Crystal  Symmetry  Method  Result
cubic CaO2  Pa-3  r²SCAN+D3(BJ)  unit-cell volume 156.8 Å³; number of atoms in the cell 12
KSr2NClF  P3m1  HSEsol  conventional cell volume (Z = 1) 126.7 Å³